With HSE06, we obtain for chlorine in an interstitial position (Clᵢ) in amorphous O₄₅.₄₅Si₃₆.₃₆N₁₈.₁₈ (mean over sites, Fermi level at the valence band's top, against Cl2 molecules) (remark: this method failed its lab check in oxides; a learned potential made the glass; HSE06 spreads holes too much in silica) a formation energy (charge +1) of 0.15 eV, a formation energy (charge 0) of 1.20 eV and a formation energy (charge -1) of 2.66 eV. Calculations on chlorine in an interstitial position (Clᵢ) in amorphous O₆₀Zn₂₀Sn₂₀ (mean over sites, Fermi level at the valence band's top, against Cl2 molecules) with HSE06 (remark: this method failed its lab check; a learned potential made the glass) yield a formation energy (charge +1) of -0.05 eV, a formation energy (charge 0) of 2.00 eV and a formation energy (charge -1) of 3.28 eV. Calculations on substitutional hydrogen on the oxygen site (H_O) in amorphous O₆₆.₆₇Zr₁₆.₆₇Si₁₆.₆₇ (mean over sites, Fermi level at the valence band's top, against H2 molecules and O2 molecules) with HSE06 (remark: this method failed its lab check; a learned potential made the glass) yield a formation energy (charge +1) of 0.96 eV. With r2SCAN, we obtain for potassium in an interstitial position (Kᵢ) in amorphous N₅₇.₁₄Si₄₂.₈₆ (mean over sites, Fermi level at the valence band's top, against bcc K) (remark: the same calculation in HSE06 failed its lab check in oxides; a learned potential made the glass) a formation energy (charge +1) of -1.45 eV and a formation energy (charge 0) of 0.53 eV.